[r²SCAN+rVV10] Cd6ZnSb2Te4 (C2, #5): volume of the conventional unit cell (52 atoms) = 1680 Å³
[DFT-HSE06] Ba3Ag3Bi2Sb (P3m1): unit-cell volume = 298.4 Å³, number of atoms in the cell = 9
[DFT-r2SCAN] Sn5STe4 (R-3m): unit-cell volume (hexagonal axes) = 917.4 Å³, number of atoms in the cell = 30
[DFT-r2SCAN] Fe2PtCu2Ni2 (C2/m, #12): volume of the conventional unit cell = 168.6 Å³, number of atoms in the cell = 14, volume per atom = 12.04 Å³
[PET-MAD-S 1.6 (machine-learned potential)] LaY3PSbBi2 (Pm, #6): unit cell volume (8 atoms) = 240.8 Å³, volume per atom = 30.11 Å³
[r²SCAN+rVV10] SrTeSe3 (P212121, #19): volume of the conventional unit cell (20 atoms) = 550.2 Å³
[DFT-r2SCAN] TiV3Mo4Pd4 (I4mm, #107): conventional cell volume (24 atoms) = 355.7 Å³, volume per atom = 14.82 Å³
[DFT-r2SCAN] Zr2CuSi (P21/c, #14): volume of the unit cell (Z = 8) = 561.9 Å³
[r²SCAN+rVV10] Ni3Al2GeSe4 (P63/mmc, #194): cell volume V = 388.0 Å³, number of atoms in the cell = 20
[DFT-r2SCAN] Sr3Cu2Ga4 (C2/m): cell volume V = 427.7 Å³, number of formula units Z = 2, volume per atom = 23.76 Å³
[RPBE] MgCd2SeTe2 (Cm, #8): unit-cell volume = 412.9 Å³, number of formula units Z = 2
[DFT-r2SCAN] ScRhAl (Pnma, #62): cell volume (12 atoms) = 203.2 Å³
[DFT-PBE] ordered Ga0.5Al0.5N (Pmn21, #31): unit cell volume = 89.69 Å³, number of atoms in the cell = 8
[DFT-r2SCAN] Na2LiCa6N3Te3 (C2/m): cell volume V = 647.2 Å³, number of atoms in the cell = 30, volume per atom = 21.57 Å³
[DFT-r2SCAN] Zr5Ni4P4 (I4/m, #87): unit cell volume = 384.8 Å³, number of atoms in the cell = 26
[MACE-MPA-0 (machine-learned potential)] tetragonal BaO2: unit-cell volume (Z = 2) = 104.4 Å³, volume per atom = 17.40 Å³
[GFN1-xTB (tight binding)] Ge5C7 (P3m1, #156): unit cell volume = 139.7 Å³, number of atoms in the cell = 12, volume per atom = 11.64 Å³
[r²SCAN+rVV10] Be11SiB2C4 (Pmmn, #59): unit cell volume = 263.9 Å³, number of atoms in the cell = 36
[WC] wurtzite AlN (P63mc, #186): unit cell volume (Z = 2) = 42.20 Å³
[r²SCAN+rVV10] Cu2CdGeS4 (Pc, #7): conventional cell volume = 313.0 Å³, number of atoms in the cell = 16
[DFT (LDA)] InBN2 (P-62m, #189): volume of the unit cell (12 atoms) = 143.2 Å³
[PBE+U] Mn2Os2O9 (Fdd2, #43): unit cell volume (Z = 8) = 1359 Å³, volume per atom = 13.07 Å³
[DFT-PBE] PdNi2 (Immm, #71): unit cell volume (6 atoms) = 75.04 Å³, volume per atom = 12.51 Å³
[DFT-HSE06] ZrFeSi (P4/nmm): unit cell volume = 91.24 Å³, number of formula units Z = 2
[DFT-r2SCAN] Mg3NiIn3Ge2 (P-62m, #189): unit-cell volume (Z = 1) = 177.7 Å³, volume per atom = 19.74 Å³
[PBE+D3(BJ)] BiSb3Se2Te3S (Cm, #8): unit cell volume (Z = 2) = 581.6 Å³
[optB88-vdW] HfZrTiSe6 (P312, #149): cell volume V (Z = 1) = 221.8 Å³
[r²SCAN+U] K3Np2O7 (P-1, #2): unit cell volume (24 atoms) = 403.2 Å³
[SevenNet-0 (machine-learned potential)] HfZrIr2Co2In2 (P-4m2): unit cell volume = 133.0 Å³, number of formula units Z = 1, volume per atom = 16.63 Å³
[PET-MAD-S 1.6 (machine-learned potential)] AgAlS2 (R-3m, #166): unit cell volume (hexagonal axes) = 236.4 Å³, number of atoms in the cell = 12
[DFT-PBEsol] PbCdS2 (P3m1): unit-cell volume (4 atoms) = 115.7 Å³, volume per atom = 28.93 Å³
[DFT-PBE] Al5InN6 (P2/m, #10): volume of the unit cell (Z = 1) = 110.9 Å³